a-Ge–Se–S (18 at.% Ge, 24 at.% Se and 58 at.% S)
functional: r2SCAN+rVV10
remark: a learned potential made the glass; this method failed its lab check; its conductivities tend to be low
Allen-Feldman thermal conductivity (100 K): 0.125 W/(m K)
Allen-Feldman thermal conductivity (150 K): 0.135 W/(m K)
Allen-Feldman thermal conductivity (200 K): 0.139 W/(m K)
Allen-Feldman thermal conductivity (250 K): 0.142 W/(m K)
Allen-Feldman thermal conductivity (400 K): 0.145 W/(m K)
Allen-Feldman thermal conductivity (500 K): 0.146 W/(m K)

TaSnS4 in #12, sheet, 5L
functional: rev-vdW-DF2
cleavage energy: 0.4 J/m²

CaMgZn4 in #216
functional: DFT (r2SCAN)
remark: metallic, and in good metals electrons carry most of the heat
bulk over shear modulus: 2.89
longitudinal sound speed: 4.22 km/s
transverse sound speed: 2.05 km/s
mean sound speed: 2.31 km/s
Debye temperature: 263 K
minimum lattice thermal conductivity: 0.68 W/(m K)

ZnMnIrO6 in P-31c
functional: r2SCAN+U
shear modulus: 69.2 GPa
Young's modulus: 181 GPa
Poisson ratio: 0.31
density: 7.23 g/cm³
hydrostatic bulk modulus: 147 GPa
universal anisotropy index: 0.88

Ac2Zr2O7 in #227
functional: DFT (r2SCAN)
highest phonon frequency: 718 cm-1
mean phonon frequency: 300 cm-1
Debye temperature of the mean phonon frequency: 575 K
widest phonon gap: 102 cm-1
zero point energy: 55.8 meV/atom
isochoric specific heat at 298 K: 0.300 J/(g K)

CsRbZrCl6 in P-31c
functional: r2SCAN+rVV10
distance to the next valence band: 0.00 eV

film of cubic Nb3Ge(100) on hexagonal BeO(10-10)
functional: r2SCAN+rVV10
remark: this method failed a lab check: work of separation
work of separation: 1.07 J/m²

Sm2(SeO3)3 in #2
functional: DFT (r2SCAN)
remark: 4f levels left out
energy above hull: 0.0 meV/atom
density: 5.34 g/cm³

KBiSn2Br8 in #10
functional: r2SCAN+rVV10
energy above hull: 55 meV/atom
cohesive energy: 2.83 eV/atom
density: 4.38 g/cm³
formation energy with spin-orbit coupling: -0.943 eV/atom

YNiPb in #62
functional: DFT (r2SCAN)
mean Bader basin volume (Y): 16.3 Å³
mean Bader basin volume (Ni): 18.8 Å³
mean Bader basin volume (Pb): 28.2 Å³

MgSn7Nb8O28 in #5
functional: hybrid DFT (HSE06)
volume: 15 Å³ per atom

CaIr2Si2 in #139
functional: DFT (r2SCAN)
volume: 17 Å³ per atom

Li2InGaSe4 in #82, ε_[001] = +3%, uniaxial
functional: DFT-PBEsol
lowest optical phonon at the zone centre (negative if imaginary): 61.10 cm⁻¹
mean electronic relative permittivity: 6.090
long-wavelength refractive index (mean over directions): 2.468
birefringence (extraordinary less ordinary index): 0.112

TiPt6Zn in #123
functional: DFT (r2SCAN)
theoretical band gap with spin-orbit coupling: 0.00 eV

Hf2Co3Ga in #194
functional: DFT (r2SCAN)
largest spin moment within a sphere: 1.43 μB

ScNi6P4 in P-6m2
functional: DFT (r2SCAN)
resistivity at 300 K: 35 μΩ cm

V2MoAu in #129
functional: DFT (r2SCAN)
colour CIELAB (L*): 84
colour CIELAB (a*): 2
colour CIELAB (b*): 4
colour CIELAB (C*): 4

langasite-type Ca3Ga3TaSi2O14
functional: r2SCAN, of the electrons alone, at long wavelengths
refractive index: 1.810
birefringence: 0.068

BiSb3S6 in #11
functional: r2SCAN+rVV10
volume: 25 Å³ per atom

Ag4ZnAl3 in #139
functional: DFT (r2SCAN)
unscreened plasma energy of free electrons: 7.81 eV
lowest plasmon: 11.45 eV
plasmonic quality −ε1/ε2 at 633 nm: 1.3
sunlight absorbed by an opaque piece: 21 %
daylight through a 10 nm film: 23 %
width of hyperbolic range: 0.00 eV

InAl3N2As2 in #156, at a pressure of 5 GPa
functional: PET-MAD-S 1.6 (machine-learned potential)
lowest optical phonon at the zone centre (negative if imaginary): 56.62 cm⁻¹

zircon-type ScPO4 in I41/amd, Hf on Sc's site
functional: r2SCAN with HSE06 band edges
remark: further charges may be stable
emission width at 300 K (hole capture at charge 0): 0.67 eV

InGaZnO4 in #10, complex formed by zinc-site lithium and a vacant zinc site, modeled as an ordered alloy
functional: hybrid DFT (HSE06)
transition level above valence band (-2/-3): 1.81 eV
transition level below conduction band (-2/-3): 1.18 eV

rock-salt BaS, (100) face
functional: DFT (r2SCAN)
surface ionization energy: 4.4 eV
expt.: BaS (cubic, Fm-3m): surface ionisation energy = 4.9 eV (298 K, photoelectric threshold)